Ba3SiO (Pm-3m) was studied in r²SCAN, where its volume equals 30.9 A^3/atom.

Within r²SCAN, CsCl-type TaMo is found to have an E_form of -0.20 eV atom⁻¹.